S3 Se1 Si2 Y6 (C2/m, monoclinic) was studied in DFT-r2SCAN, where its field gradient Vzz (Si) equals 0.10 ×10²¹ V/m², its field gradient's asymmetry (Si) equals 0.12, its field gradient Vzz (Se) equals -2.78 ×10²¹ V/m² and its field gradient's asymmetry (Se) equals 0.88. NbVMoRu (P4mm) was studied in DFT-r2SCAN, where its field gradient Vzz (Nb) equals 1.12 ×10²¹ V/m², its field gradient's asymmetry (Nb) equals 0.00, its quadrupole coupling size (Nb) equals 8.63 MHz, its highest NQR line (Nb) equals 1.44 MHz, its field gradient Vzz (V) equals -0.77 ×10²¹ V/m² and its field gradient's asymmetry (V) equals 0.00. Cl1 Cs1 I2 Li2 (Cmcm, orthorhombic) was studied in r2SCAN+rVV10, where its electron effective mass equals 0.40 electron masses. Within r2SCAN+rVV10, CrMoSe4 (P-6m2) is found to have a mean phonon frequency of 195 cm-1, a Debye temperature of the mean phonon frequency of 374 K, a widest phonon gap of 20 cm-1, a zero point energy of 36.3 meV/atom and an isochoric specific heat at 298 K of 0.297 J/(g K).